Crystal  Space group  Functional  ΔHf [eV/atom]
Sn2GeO6  P42/mnm  r2SCAN+rVV10  -1.91
Ti2CAs  P63/mmc  r2SCAN meta-GGA  -1.01
Ca2PtRh3  R-3m  r2SCAN meta-GGA  -0.63
Ba2ThIrO6  Fm-3m  r2SCAN meta-GGA  -2.73
ErPdPb  P-62m  r2SCAN meta-GGA  -0.81
Ga2As2STe5  R3m  rVV10  -0.11
Cr3MnAl2  P4mm  r2SCAN meta-GGA  -0.15
CsRbPdH2  R3m  r2SCAN+rVV10  -0.27